{"compound": "Ba3LaTi4O12", "space_group": "Im-3m, #229", "system": "double counting: following, bands: r2scan, kelvin: 600, wavelength: 5000", "method": "r²SCAN+DMFT at 600 K with no U on the anions", "paramagnet's gap in DMFT's optics [eV]": 0.0, "reflectance at 5000 nm by DMFT [%]": 91, "absorption coefficient at 5000 nm by DMFT [per μm]": 21.4, "weight of the conductivity under 0.5 eV by DMFT, as a share of the bands' [%]": 83, "solar absorptance of a flat surface by DMFT [%]": 82, "daylight transmittance of a metal's 10 nm film by DMFT [%]": 93}